Calculated properties

r2SCAN+rVV10 with HSE06 band edges predicts that a S-on-Cd antisite defect in MgCd₄S₅ (space group R3m) (3a site (0, 0, 0.4), most favorable growth conditions for the defect) has a formation energy with Fermi level in mid gap of 2.09 eV.